Computed values

According to DFT-r2SCAN, rhombohedral Sr2Mg3In (R-3m) has a strontium electric field gradient (V_zz) of -1.74 ×10²¹ V/m², an EFG asymmetry parameter η at the Sr site of 0.00, a magnitude of the Sr quadrupole coupling constant of 12.8 MHz, a frequency of the uppermost Sr NQR line of 2.14 MHz, a magnesium electric field gradient (V_zz) of -0.28 ×10²¹ V/m² and an EFG asymmetry parameter η at the Mg site of 0.48.
According to DFT-r2SCAN, orthorhombic KLiO (Cmce) has a potassium electric field gradient (V_zz) of 0.84 ×10²¹ V/m², an EFG asymmetry parameter η at the K site of 0.52, a magnitude of the K quadrupole coupling constant of 1.22 MHz, a frequency of the uppermost K NQR line of 0.636 MHz, a lithium electric field gradient (V_zz) of 0.63 ×10²¹ V/m² and an EFG asymmetry parameter η at the Li site of 0.30.
At the r2SCAN+U level, monoclinic CuMgCoF6 (C2/c) shows a copper electric field gradient (V_zz) of -24.1 ×10²¹ V/m², an EFG asymmetry parameter η at the Cu site of 0.83, a magnitude of the Cu quadrupole coupling constant of 128 MHz, a frequency of the uppermost Cu NQR line of 71.2 MHz, a magnesium electric field gradient (V_zz) of -1.49 ×10²¹ V/m² and an EFG asymmetry parameter η at the Mg site of 0.39.
According to DFT-r2SCAN, K3Cd2OsO6 (C2/m) has a cadmium electric field gradient (V_zz) of 8.36 ×10²¹ V/m² and an EFG asymmetry parameter η at the Cd site of 0.10.
According to DFT-r2SCAN, hexagonal YPd2In (P6_3/mmc) has an yttrium electric field gradient (V_zz) of -4.57 ×10²¹ V/m², an EFG asymmetry parameter η at the Y site of 0.00, a palladium electric field gradient (V_zz) of -1.23 ×10²¹ V/m², an EFG asymmetry parameter η at the Pd site of 0.00, a magnitude of the Pd quadrupole coupling constant of 19.6 MHz and a frequency of the uppermost Pd NQR line of 5.88 MHz.
At the r2SCAN+rVV10 level, rhombohedral SrZr4Se8 (R-3m) shows a strontium electric field gradient (V_zz) of -2.68 ×10²¹ V/m², an EFG asymmetry parameter η at the Sr site of 0.00, a magnitude of the Sr quadrupole coupling constant of 19.8 MHz and a frequency of the uppermost Sr NQR line of 3.30 MHz.
At the DFT-r2SCAN level, cubic Pt7Sb (Fm-3m) shows an antimony electric field gradient (V_zz) of 0.00 ×10²¹ V/m².
At the DFT-r2SCAN level, tetragonal CuGaGeS4 (I-4) shows a copper electric field gradient (V_zz) of 2.09 ×10²¹ V/m², an EFG asymmetry parameter η at the Cu site of 0.00, a magnitude of the Cu quadrupole coupling constant of 11.1 MHz, a frequency of the uppermost Cu NQR line of 5.55 MHz, a gallium electric field gradient (V_zz) of -0.31 ×10²¹ V/m² and an EFG asymmetry parameter η at the Ga site of 0.00.
At the r2SCAN+rVV10 level, Sc5SbTe4 (Immm) shows an antimony electric field gradient (V_zz) of 2.57 ×10²¹ V/m², an EFG asymmetry parameter η at the Sb site of 0.33, a magnitude of the Sb quadrupole coupling constant of 33.7 MHz and a frequency of the uppermost Sb NQR line of 9.91 MHz.
At the DFT-r2SCAN level, orthorhombic LaTc4Ge2 (Cmmm) shows a lanthanum electric field gradient (V_zz) of -6.59 ×10²¹ V/m², an EFG asymmetry parameter η at the La site of 0.04, a magnitude of the La quadrupole coupling constant of 32.8 MHz, a frequency of the uppermost La NQR line of 7.04 MHz, a germanium electric field gradient (V_zz) of 7.34 ×10²¹ V/m² and an EFG asymmetry parameter η at the Ge site of 0.06.
At the DFT-r2SCAN level, monoclinic Ni3Sb2Se2 (C2/m) shows a selenium electric field gradient (V_zz) of 1.88 ×10²¹ V/m² and an EFG asymmetry parameter η at the Se site of 0.29.
At the DFT-r2SCAN level, monoclinic NiRuAs4 (P2/m) shows a nickel electric field gradient (V_zz) of 2.04 ×10²¹ V/m², an EFG asymmetry parameter η at the Ni site of 0.03, a magnitude of the Ni quadrupole coupling constant of 8.01 MHz, a frequency of the uppermost Ni NQR line of 4.00 MHz, a ruthenium electric field gradient (V_zz) of 13.4 ×10²¹ V/m² and an EFG asymmetry parameter η at the Ru site of 0.67.
At the r2SCAN+rVV10 level, triclinic C20H12Cl4N2O2 (P-1) shows an oxygen electric field gradient (V_zz) of 14.9 ×10²¹ V/m², an EFG asymmetry parameter η at the O site of 0.44, a magnitude of the O quadrupole coupling constant of 9.23 MHz, a frequency of the uppermost O NQR line of 2.67 MHz, a nitrogen electric field gradient (V_zz) of -6.96 ×10²¹ V/m² and an EFG asymmetry parameter η at the N site of 0.27.
At the DFT-r2SCAN level, tetragonal RhIr2 (P4/mmm) shows a rhodium electric field gradient (V_zz) of -0.54 ×10²¹ V/m² and an EFG asymmetry parameter η at the Rh site of 0.00.
At the DFT-r2SCAN level, monoclinic KEu(NH2)3 (P2_1/c) shows a potassium electric field gradient (V_zz) of -1.52 ×10²¹ V/m², an EFG asymmetry parameter η at the K site of 0.35, a magnitude of the K quadrupole coupling constant of 2.21 MHz, a frequency of the uppermost K NQR line of 1.13 MHz, a europium electric field gradient (V_zz) of -13.5 ×10²¹ V/m² and an EFG asymmetry parameter η at the Eu site of 0.76.
At the r2SCAN+U level, tetragonal Li2CoOF3 (P4_1) shows a cobalt electric field gradient (V_zz) of 10.5 ×10²¹ V/m², an EFG asymmetry parameter η at the Co site of 0.58, a magnitude of the Co quadrupole coupling constant of 106 MHz, a frequency of the uppermost Co NQR line of 22.0 MHz, an oxygen electric field gradient (V_zz) of 3.37 ×10²¹ V/m² and an EFG asymmetry parameter η at the O site of 0.54.